Simulation summary

rubidium scandium sulfide Rb₄Sc₅S₁₀ (C2/m, monoclinic)
functional: r2SCAN
total spin moment per formula unit: 0.00 μB

Os2VGe (Fm-3m)
functional: r2SCAN
magnetic moment: 1.01 μB per formula unit

titanium chromium nitride Ti₄CrN₅ (Immm, orthorhombic)
functional: PBEsol
remark: another spin order may be lower
magnetic moment: 2.05 μB per formula unit

MnAg₃Sn₄ intermetallic (P3̄m1, trigonal)
functional: r2SCAN
total spin moment: 3.65 μB/formula unit

sodium bismuth magnesium oxide Na₃BiMg₂O₆ (C2/m, monoclinic)
functional: r2SCAN
net moment: 0.00 μB/formula unit

EuGaTeO₆ (P3̄1c, trigonal)
functional: r2SCAN
magnetic moment: 6.00 μB per formula unit

rubidium indium iodide Rb₅In₄I₉ (I4/mmm, tetragonal)
functional: r2SCAN
net magnetic moment per f.u.: 0.00 μ_B

lanthanum iron oxide LaFeO₃ (Pm3̄m, cubic)
functional: PBEsol
remark: another spin order may be lower
total spin moment: 2.75 μB/formula unit

Ho2(SO4)3 (C2)
functional: r²SCAN+rVV10
remark: 4f moments left out
magnetic moment per formula unit: 0.00 μB

Pt₇Cu₃Al₂ intermetallic (C2/m, monoclinic)
functional: r2SCAN
magnetic moment per formula unit: 0.00 μB

RhZr32Te31 (Cm)
functional: r2SCAN
remark: the magnetic order is undecided
total magnetic moment: 0.50 μB per formula unit

barium uranium oxide Ba₃UO₆ (R3̄, rhombohedral)
functional: PBE
total magnetic moment: 0.00 μB/formula unit